- Hg-1223 (Hg-1223), at 600 K: r²SCAN lattice thermal conductivity (k_L) 2.0 W m-1 K-1, lattice thermal conductivity without isotope scattering 2.0 W m-1 K-1, κ_ph with boundary scattering for 100 nm grains 1.8 W m-1 K-1, lattice component of thermal diffusivity 0.74 mm²/s, constant-volume heat capacity 2.67 MJ/(m³ K), mode-heat-capacity-weighted average anharmonic linewidth as a percentage of frequency 7.2
- GePt2Sc [P6_3/mmc, #194]: r²SCAN average interband ε₂ between 800 and 2500 nm 22
- C5H3I2N [Fmm2], +0.75% uniaxial strain along [100]: rVV10 electron band mass 0.86 m₀
- LiMn2O4 [C2/m], (110) surface, ending in Li over 3 O, from the bulk band edges: HSE conduction band minimum below the vacuum level 4.66 eV
- Fe4NiPt [P6/mmm, #191], -1% biaxial strain in the (0001) plane: GGA-PBEsol (remark: doubtful) MAE (positive for easy axis) -0.449 meV/atom, uniaxial magnetocrystalline anisotropy constant K_u (positive for easy axis) -6.397 MJ/m³
- cubic yttrium oxide, C_Y defect, site 24d at 0.28 0 0.25: DD-RSH-CAM emission FWHM at 300 K for hole capture in charge state -2 0.98 eV
- Ga2S2Te [I4_1md, #109], Vac_S defect: HSE transition level (2+/0) above E_v 0.56 eV, transition level (2+/0) below E_c 2.46 eV, acceptor level (0/-) above E_v 2.11 eV, acceptor level (0/-) below E_c 0.90 eV, double acceptor level (-/2-) above E_v 2.19 eV, double acceptor level (-/2-) below E_c 0.82 eV
- CHfN3Zr3 [Amm2, #38], on the lattice of Zr3NbCN3: DFT-LDA near-Fermi-level density of states (DOS, window half-width ≈ 0.2 eV) 0.275 states/eV per atom
- La2PdAl [R3m]: r²SCAN real part of the dielectric function at 633 nm -5.8, imaginary permittivity ε″ at 633 nm 24
- GeS4Se4Sn2Ti [P1, #1]: TASK calculated band gap 0.75 eV
- Cs4CuKO2S [P4/mmm, #123]: HSE calculated direct band gap 2.25 eV, calculated band gap with SOC 2.20 eV
- MgPd5Pt2 [Pbam, #55]: r²SCAN unscreened intraband plasma energy 4.25 eV, lowest principal unscreened plasma frequency 3.86 eV, Q_LSP (−ε′/ε″) at 633 nm 0.73, solar absorptance α_s (opaque) 27 %, visible transmittance T_vis at a film thickness of 10 nm 21 %, hyperbolic window width 0.00 eV
- Ba2Sn [Pnma], (011) surface: r2SCAN+rVV10 specific surface energy 0.59 J/m2
- GeNbRh [F-43m, #216], P_Ge defect: r2SCAN with HSE06 band edges (remark: further charges may be stable) donor level (+/0) above E_v 1.34 eV, donor level (+/0) below E_c 0.00 eV
- InO6Sr2Ta [C2/m, #12], Vac_Ta defect: r2SCAN with HSE06 band edges (remark: further charges may be stable) double donor level (2+/+) above E_v 1.56 eV, double donor level (2+/+) below E_c 4.16 eV, transition level (+/-) above E_v 1.57 eV, transition level (+/-) below E_c 4.16 eV, transition level (-/3-) above E_v 2.20 eV, transition level (-/3-) below E_c 3.52 eV
- rhombohedral lanthanum aluminate, migration of the nickel interstitial, singly positive, unpaired electrons: 1: CCSD(T) embedded in RPA+ (remark: The program warned of embedding_open_shell_cut; this method missed its lab check) barrier to long-range migration in 3D 2.15 eV
- Cl6Pb2Pd [P2_1/c, #14]: r2SCAN+rVV10 mean atomic volume 25.1 Å^3/atom
- Ca2IrSr [Cmcm, #63]: r²SCAN V_zz(Sr) 4.66 ×10²¹ V/m², Sr-site field-gradient asymmetry parameter 0.05, size of the Sr NMR quadrupolar coupling C_Q 34.3 MHz, highest Sr NQR frequency 5.72 MHz, V_zz(Ca) 2.12 ×10²¹ V/m², Ca-site field-gradient asymmetry parameter 0.29
- CoOY3 [P4/mbm, #127]: r²SCAN near-Fermi-level density of states (DOS, window half-width ≈ 0.2 eV) 0.696 states/eV per atom
- La3O10U2 [P1, #1]: r2SCAN+U formation energy from the elements -3.71 eV per atom
- CdSe3Zn2 [Cmc2_1, #36]: r²SCAN formation energy from the elements -0.81 eV per atom
- epsilon-InNi: r²SCAN Ni-projected mean phonon frequency 185 cm^-1, In-projected mean phonon frequency 123 cm^-1
- CaSrTe2 [R-3m, #166], holes: HSE06+SOC peak thermoelectric power factor per relaxation time at 300 K 5.2 ×10¹⁰ W/(m K² s), peak thermoelectric power factor per relaxation time at 600 K 14 ×10¹⁰ W/(m K² s), peak thermoelectric power factor per relaxation time at 900 K 24 ×10¹⁰ W/(m K² s)
- monoclinic germanium phosphide(20-1) slab, P-terminated, with 2 P beneath: r2SCAN+rVV10 specific surface energy 0.16 J/m2
- CoHfRuSc [P4mm, #99]: r²SCAN magnetization M 0.10 μB per atom
- Ca3Rh8In [R3m]: r²SCAN imaginary part of the interband dielectric function at 3 eV 10, imaginary part of the interband dielectric function at 5 eV 6.1
- AlCo4Sc3 [Pmmm, #47]: r²SCAN Sc 3d projected DOS at the Fermi level (states/eV per Sc atom) 0.18, Co 3d projected DOS at the Fermi level (states/eV per Co atom) 0.25, Al 3p projected DOS at the Fermi level (states/eV per Al atom) 0.25
- Rb3AlBi2 [Ibam]: r2SCAN+SOC energy separation of the spin-split valence bands 0.00 meV, spin-splitting coefficient α_VB 0.00 eV Å, spin-splitting energy ΔE (CB) 0.00 meV, conduction-band spin-splitting coefficient α 0.00 eV Å
- BeCN2 [I-42d, #122], Al_Be defect, in equilibrium with the phases into which the crystal would decompose: r2SCAN with HSE06 band edges formation energy at the VBM for charge state +1 -1.32 eV, formation energy at the VBM for charge state 0 3.09 eV, formation energy at the VBM for charge state -1 6.10 eV, formation energy at the VBM for charge state -2 11.88 eV, formation energy at the VBM for charge state -3 16.03 eV
- EuIrSn2 [Cmcm, #63]: r²SCAN magnetization M 0.00 μB per atom
- CuNi2O4 [Fd-3m, #227]: r²SCAN mean atomic volume 9.5 Å^3/atom
- CrCsF6Ti [C2, #5]: r2SCAN+U valence band effective density of states N_v at 300 K 8.1e+20 per cm³, energy separation to the next valence band of the same spin 0.00 eV